Calculated properties

Formula, Symmetry, System, Theory, Result
In₈Mg₄Ba, "I4/mmm, #139", -, r²SCAN, ε_2^inter(3 eV) 9.0; ε_2^inter(5 eV) 1.8
PtCuB₂, "I-4m2, #119", at 4.5 GPa, r²SCAN, lowest optical phonon frequency at Γ (imaginary shown as negative) 108.8 cm⁻¹
TlAuVCl6, P1, -, r2SCAN+U+rVV10, absolute difference between majority- and minority-spin VBM energies 0.19 eV; energy of the other spin channel's band edge above the conduction band minimum 1.01 eV
Ni₃PtFe₃Mn, "Imm2, #44", -, GGA-PBEsol, B_0 189 GPa